Simulation summary

| Compound | Space group | Theory | Temperature derivative of thermal pressure in the a direction at 300 K [MPa/K] | Temperature derivative of thermal pressure in the b direction at 300 K [MPa/K] | Temperature derivative of thermal pressure in the c direction at 300 K [MPa/K] |
|---|---|---|---|---|---|
| orthorhombic CaZn | #63 | r2SCAN meta-GGA | 1.9 | 2.4 | 1.7 |
| hexagonal CuFeO2 | - | r2SCAN+U | 2.7 | 2.7 | 2.1 |
| orthorhombic BaSr3O4 | #65 | r2SCAN meta-GGA | 3.3 | 3.5 | 3.5 |
| layered perovskite Sr2TiO4 | - | r2SCAN meta-GGA | 4.5 | 4.5 | 4.5 |
| orthorhombic HoNiC2 | #38 | r2SCAN meta-GGA | 3.5 | 3.4 | 4.6 |
| 4H-SiC | - | r2SCAN meta-GGA | 1.7 | 1.7 | 1.6 |